DFT results

Calculations on Cs4AgAuF (P2_1/m) with DFT-r2SCAN yield a DOS at the Fermi level (SOC included) of 0.68 per eV per atom.

With r2SCAN+rVV10, we obtain for Ba2Bi2O2Se3 (C2/m) (at 600 K) a frequency at 50% cumulative lattice thermal conductivity for 100 nm grains of 43 cm⁻¹ and a frequency at 90% cumulative lattice thermal conductivity for 100 nm grains of 303 cm⁻¹.

Calculations on Li3Sr2NbN4 (Pnnm) with DFT-r2SCAN yield an energy above the convex hull of 0.0 meV per atom, an E_coh of 4.43 eV per atom and a ρ_calc of 4.22 g cm⁻³.

Calculations on Ti4CSb2N (P-3m1) with DFT-r2SCAN yield an electric field gradient Vzz at N of -0.54 ×10²¹ V/m², a nitrogen electric field gradient (EFG) asymmetry parameter of 0.00, a N NQCC (absolute value) of 0.266 MHz and a highest zero-field quadrupole resonance frequency of the N nuclei of 0.199 MHz.

Calculations on MgTiIrAl (F-43m) with DFT-r2SCAN yield an elastic stiffness C11 of 216 GPa, an elastic stiffness C12 of 133 GPa and an elastic stiffness C44 of 125 GPa.

With DFT-PBEsol, we obtain for Sc2SbSe (R3m) (on the lattice of Sc2SbTe) a resistivity ρ at 300 K of 93.1 μΩ-cm.

Calculations on MnTi2F9 (Cc) with r2SCAN+U yield a heat of formation of -3.48 eV per atom.

With DFT (LDA), we obtain for PdNi2AuIn2 (Cmmm) a calculated band gap of 0.00 eV.

Calculations on Sr2Pd3AgSn4 (P-4m2) with DFT-r2SCAN yield a DOS at the Fermi level of 0.44 per eV per atom.

With DFT-r2SCAN, we obtain for Ca4Pd2PtAg (R-3m) a reflectance at a wavelength of 450 nm of 53 %, a reflectance at a wavelength of 550 nm of 65 %, a reflectance at a wavelength of 633 nm of 74 % and a reflectance at a wavelength of 650 nm of 74 %.

With DFT-r2SCAN, we obtain for Mg3ZnAl3Ge2 (P-62m) an optical dielectric constant (real part, 633 nm) of 6.5 and an ε″(633 nm) of 41.

Calculations on Ba2AlTaO6 (Fm-3m) with AM05 yield a calculated band gap of 3.60 eV.